First-principles data

r²SCAN predicts that NdAg2In (Fm-3m) has an electrons per atom (filled shells, In 5p) of 2.6 and a band centre from the Fermi level (filled shells, In 5p) of -2.10 eV. r²SCAN predicts that Ba2CaAu4Ga3 (P-4m2) has an electrons per atom (filled shells, Ga 4p) of 2.7 and a band centre from the Fermi level (filled shells, Ga 4p) of -2.50 eV. r²SCAN predicts that Sc2AsSe (R-3m) has an electrons per atom (filled shells, Sc 3d) of 1.9, a band centre from the Fermi level (filled shells, Sc 3d) of -3.29 eV, an electrons per atom (filled shells, As 4s) of 1.6, a band centre from the Fermi level (filled shells, As 4s) of -11.69 eV, an electrons per atom (filled shells, As 4p) of 4.1 and a band centre from the Fermi level (filled shells, As 4p) of -3.54 eV. r²SCAN predicts that RbLi4Ag3F12 (Im-3) has an electrons per atom (filled shells, Rb 4p) of 5.9, a band centre from the Fermi level (filled shells, Rb 4p) of -7.87 eV, an electrons per atom (filled shells, Ag 4d) of 9.1, a band centre from the Fermi level (filled shells, Ag 4d) of -3.14 eV, an electrons per atom (filled shells, F 2p) of 5.6 and a band centre from the Fermi level (filled shells, F 2p) of -3.28 eV. r²SCAN+rVV10 gives Zr5Bi4 (I4/m) an electrons per atom (filled shells, Zr 4d) of 3.1, a band centre from the Fermi level (filled shells, Zr 4d) of -1.58 eV, an electrons per atom (filled shells, Bi 6s) of 1.7, a band centre from the Fermi level (filled shells, Bi 6s) of -10.94 eV, an electrons per atom (filled shells, Bi 6p) of 3.5 and a band centre from the Fermi level (filled shells, Bi 6p) of -2.57 eV. r²SCAN predicts that BaMg2AgGe (I4mm) has an electrons per atom (filled shells, Ba 5p) of 6.0, a band centre from the Fermi level (filled shells, Ba 5p) of -13.72 eV, an electrons per atom (filled shells, Ag 4d) of 9.9, a band centre from the Fermi level (filled shells, Ag 4d) of -5.06 eV, an electrons per atom (filled shells, Ge 4s) of 1.8 and a band centre from the Fermi level (filled shells, Ge 4s) of -8.07 eV. r²SCAN+rVV10 predicts that MgHg2CdS4 (I-42m) has an electrons per atom (filled shells, Hg 5d) of 10, a band centre from the valence band top (filled shells, Hg 5d) of -6.09 eV, an electrons per atom (filled shells, Cd 4d) of 10, a band centre from the valence band top (filled shells, Cd 4d) of -7.69 eV, an electrons per atom (filled shells, S 3p) of 5.2 and a band centre from the valence band top (filled shells, S 3p) of -2.18 eV. r²SCAN+rVV10 predicts that C15H12CdN4O4 (P-1) has an electrons per atom (filled shells, N 2p) of 3.4, a band centre from the valence band top (filled shells, N 2p) of -4.75 eV, an electrons per atom (filled shells, H 1s) of 0.7 and a band centre from the valence band top (filled shells, H 1s) of -6.13 eV.